First-principles data

r²SCAN with HSE06 band edges run on Ca3SeS2 (P-3m1), La on Ca's site, site 2d at 1/3 2/3 0.33, in the growth that favours it most finished: E_form at the VBM (q = +1) = -2.23 eV, E_form at the VBM (q = 0) = 0.83 eV
r²SCAN with HSE06 band edges run on BaY2O4 (barium yttrium oxide) (Pnma, no. 62), V_O defect, Wyckoff 4c, x = 0.07, y = 0.25, z = 0.57, in the chemical potential limit that most favors the defect (remark: further charges may be stable) finished: E_form at the VBM (q = +2) = -6.05 eV, E_form at the VBM (q = +1) = -2.97 eV, E_form at the VBM (q = 0) = 1.29 eV
r²SCAN with HSE06 band edges run on Zr3Ca2O8 (C2/m, no. 12), H_i defect, defect formation energy minimized over growth conditions finished: E_form at the VBM (q = +1) = -2.60 eV, E_form at the VBM (q = -1) = 5.95 eV
r²SCAN+rVV10 with HSE06 band edges run on anti-CdCl2-type dicesium oxide, Cu_i defect, defect formation energy minimized over growth conditions finished: E_form at the VBM (q = +1) = 0.02 eV, E_form at the VBM (q = 0) = 2.23 eV, E_form at the VBM (q = -1) = 4.53 eV
r²SCAN with HSE06 band edges run on ZnCdHg2S4 (I-42m, no. 121), V_Zn defect, defect formation energy minimized over growth conditions finished: E_form at the VBM (q = -2) = 3.28 eV
r²SCAN with HSE06 band edges run on MoNb2O8 (P1, no. 1), V_Mo defect, defect formation energy minimized over growth conditions finished: E_form at the VBM (q = +2) = 4.82 eV, E_form at the VBM (q = +1) = 5.20 eV, E_form at the VBM (q = -1) = 8.63 eV, E_form at the VBM (q = -2) = 10.37 eV, E_form at the VBM (q = -3) = 13.46 eV, E_form at the VBM (q = -5) = 18.88 eV
r²SCAN with HSE06 band edges run on Ga2Ca3N4 (C2/c, no. 15), N_Ga defect, defect formation energy minimized over growth conditions finished: E_form at the VBM (q = +2) = 3.10 eV, E_form at the VBM (q = +1) = 4.26 eV, E_form at the VBM (q = 0) = 5.00 eV, E_form at the VBM (q = -1) = 6.76 eV, E_form at the VBM (q = -3) = 10.52 eV, E_form at the VBM (q = -4) = 13.43 eV
r²SCAN with HSE06 band edges run on Zn4P6N12S (I-43m, no. 217), Al_Zn defect, chemical potentials set by the host's decomposition products finished: E_form at the VBM (q = +1) = -2.77 eV, E_form at the VBM (q = 0) = 2.20 eV, E_form at the VBM (q = -1) = 7.25 eV
r²SCAN+rVV10 with HSE06 band edges run on AlHg2CuSe4 (I-4, no. 82), V_Hg defect, Wyckoff 2c, x = 0, y = 0.5, z = 0.25, in the chemical potential limit that most favors the defect finished: E_form at the VBM (q = +2) = 2.27 eV, E_form at the VBM (q = 0) = 1.75 eV, E_form at the VBM (q = -1) = 1.77 eV, E_form at the VBM (q = -2) = 1.86 eV